With HSE06 + spin-orbit coupling, we obtain for Si0.5Ge0.5/Si0.90625Sn0.09375 grown on Ge(001) a computed energy gap of the first layer of 0.668 eV. Calculations on Tl2Mn(SO4)2·6H2O (space group P21/c) with r²SCAN+U+rVV10 yield an electric field gradient (EFG) V_zz at sulfur nuclei of -0.88 ×10²¹ V/m², a S quadrupolar asymmetry parameter η_Q of 0.54, an absolute value of the nuclear quadrupole coupling constant of sulfur of 1.48 MHz and a maximum sulfur nuclear quadrupole resonance (NQR) frequency of 0.775 MHz. With LDA, we obtain for Sn2HgSe3 (space group No. 139) a computed E_g of 0.0 eV. Calculations on electrons in Ca3Ti2O7 (space group I4/mmm) with r²SCAN + spin-orbit coupling yield a Seebeck coefficient (1e+18 cm⁻³ doping, 300 K) of -519 μV/K, a Seebeck coefficient (1e+19 cm⁻³ doping, 300 K) of -322 μV/K, a Seebeck coefficient (1e+20 cm⁻³ doping, 300 K) of -141 μV/K and a Seebeck coefficient (1e+21 cm⁻³ doping, 300 K) of -28 μV/K. With r2SCAN, we obtain for Cr (elemental chromium) (space group No. 223) a F_vib including zero-point energy at 50 K of 47 meV per atom, a F_vib including zero-point energy at 100 K of 46 meV per atom, a F_vib including zero-point energy at 200 K of 37 meV per atom, a F_vib including zero-point energy at 298 K of 18 meV per atom, a F_vib including zero-point energy at 600 K of -80 meV per atom and a F_vib including zero-point energy at 1000 K of -268 meV per atom. With r2SCAN, we obtain for Tm3PbC (space group Pm-3m) a heat of formation of -0.7 eV/atom. Calculations on ZnGeAs2 (space group R3m) with r2SCAN yield a DOS at the Fermi level of 0.12 per eV per atom. Calculations on ScTe (scandium monotelluride) (space group No. 194) (at T = 300 K) with r2SCAN (remark: metallic, and in good metals electrons carry most of the heat; the lattice part leaves out scattering by electrons, so may be too high) yield an electronic thermal conductivity LσT at 300 K (Wiedemann–Franz) of 9.0 W m-1 K-1, a lattice thermal conductivity along the a axis within a single 100 nm grain of 2.7 W m-1 K-1, a b-axis κ_ph within one 100 nm crystallite of 2.7 W m-1 K-1 and a lattice thermal conductivity κ_L of an individual 100 nm crystallite along the c axis of 4.6 W m-1 K-1.